MnNPU (space group P4/nmm) by r²SCAN+rVV10 -> mass density 9.14 g/cc, formation energy ΔEcp relative to the most competing phases -27 meV/atom, energy of cohesion 5.71 eV atom⁻¹, density of states at the Fermi level 0.44 per eV per atom
hexagonal close-packed zirconium by r²SCAN -> mass density 6.45 g/cc, formation energy ΔEcp relative to the most competing phases 12 meV/atom, energy of cohesion 5.68 eV atom⁻¹, density of states at the Fermi level 0.76 per eV per atom [measured: density 6520 kg/m³, or 6.52 g/cm³ (standard conditions), cohesive energy 6.25 eV per atom (tabulated as surface binding energy, taken equal to cohesive energy)]
C2NbZr (space group P4/mmm) by PBEsol -> mass density 7.325 g/cc, average nearest-neighbour interatomic distance 2.270 Å, avg. distance from Zr to its 6 NNs 2.276 Å, avg. distance from Nb to its 6 NNs 2.276 Å
Bi5Sr3Zr (space group P63/mcm) by r²SCAN+rVV10 -> mass density 8.13 g/cc, formation energy ΔEcp relative to the most competing phases 48 meV/atom, energy of cohesion 3.49 eV atom⁻¹, density of states at the Fermi level 0.54 per eV per atom
Li2LuScO4 (space group I-4m2) by r²SCAN -> mass density 5.63 g/cc, formation energy ΔEcp relative to the most competing phases 15 meV/atom, energy of cohesion 6.06 eV atom⁻¹
I4Tl2Zn (space group P21) by r²SCAN -> mass density 5.69 g/cc, formation energy ΔEcp relative to the most competing phases -11 meV/atom, energy of cohesion 2.27 eV atom⁻¹
Cl5ScSr (space group P21/c) by r²SCAN -> mass density 2.62 g/cc, formation energy ΔEcp relative to the most competing phases 14 meV/atom, energy of cohesion 4.37 eV atom⁻¹
SrPd2Hg (space group R-3m) by r²SCAN -> mass density 9.80 g/cc, energy of cohesion 3.21 eV atom⁻¹, density of states at the Fermi level 0.35 per eV per atom
Ac3As5Zr (space group P63/m) by r²SCAN -> mass density 7.95 g/cc, formation energy ΔEcp relative to the most competing phases 36 meV/atom, energy of cohesion 4.87 eV atom⁻¹, density of states at the Fermi level 0.26 per eV per atom
Bi2La (space group I4/mmm) by r²SCAN+rVV10 -> mass density 9.35 g/cc, energy of cohesion 3.87 eV atom⁻¹, density of states at the Fermi level 0.74 per eV per atom
Pb2SnClF5 (space group Cm) by r²SCAN+rVV10 -> mass density 7.06 g/cc, formation energy ΔEcp relative to the most competing phases 7 meV/atom, energy of cohesion 4.09 eV atom⁻¹
Sr4Au7Sn9 (space group P-4m2) by r²SCAN -> mass density 9.02 g/cc, formation energy ΔEcp relative to the most competing phases 18 meV/atom, energy of cohesion 3.57 eV atom⁻¹, density of states at the Fermi level 0.34 per eV per atom
CaNaSe3Y (space group Imm2) by r²SCAN+rVV10 -> mass density 4.29 g/cc, formation energy ΔEcp relative to the most competing phases 18 meV/atom, energy of cohesion 4.72 eV atom⁻¹
CdI2-type vanadium(II) iodide (space group P-3m1) by r²SCAN+rVV10 -> mass density 5.28 g/cc, formation energy ΔEcp relative to the most competing phases -164 meV/atom, energy of cohesion 3.47 eV atom⁻¹ [measured: density 5 g/cm³ (CdI2 type, 293 K, pyknometry), cohesive energy 3.4 eV per atom (heats of formation)]
Ca6La6O3(BO3)8 (space group Cm) by r²SCAN -> mass density 4.54 g/cc, formation energy ΔEcp relative to the most competing phases 25 meV/atom, energy of cohesion 6.72 eV atom⁻¹
AgLiTe (space group F-43m) by r²SCAN+rVV10 -> mass density 5.70 g/cc, energy of cohesion 3.04 eV atom⁻¹
GaMgO5P (space group C2/m) by r²SCAN -> mass density 3.60 g/cc, formation energy ΔEcp relative to the most competing phases 36 meV/atom, energy of cohesion 5.29 eV atom⁻¹
Al2Ge2Sc3Ti3 (space group Pmm2) by PBE -> mass density 4.31 g/cc, formation energy ΔEcp relative to the most competing phases 44 meV/atom, energy of cohesion 4.82 eV atom⁻¹, density of states at the Fermi level 0.78 per eV per atom
dicobalt boride (space group Fddd) by r²SCAN -> mass density 8.28 g/cc, formation energy ΔEcp relative to the most competing phases 8 meV/atom, energy of cohesion 5.40 eV atom⁻¹, density of states at the Fermi level 0.60 per eV per atom [measured: Co2B (I4/mcm): density 8100 kg/m³]
UWO4 (space group P2/c) by r²SCAN -> mass density 10.50 g/cc, energy of cohesion 6.82 eV atom⁻¹
PbSe2Ta (space group P-6m2) by PBE -> mass density 9.09 g/cc, formation energy ΔEcp relative to the most competing phases -3 meV/atom, energy of cohesion 4.74 eV atom⁻¹, density of states at the Fermi level 0.48 per eV per atom
ordered K0.5Na1.5O (space group R-3m) by r²SCAN+rVV10 -> mass density 2.44 g/cc, energy of cohesion 2.95 eV atom⁻¹
AlBeCoLi (space group P4mm) by r²SCAN -> mass density 3.59 g/cc, formation energy ΔEcp relative to the most competing phases 140 meV/atom, energy of cohesion 3.61 eV atom⁻¹, density of states at the Fermi level 0.24 per eV per atom
Ba8Mn13O40Pd3 (space group P-1) by r²SCAN+U -> mass density 5.50 g/cc